Simulation summary

r²SCAN predicts that Ti₂W₁₀Al₃Cu (space group Fmm2) (+1.5% isotropic strain within the (001) plane) has a longest center-to-vertex distance in the Cu coordination polyhedron of 2.812 Å and an out-of-plane strain ε_⊥ for the (001) orientation of -0.896 %.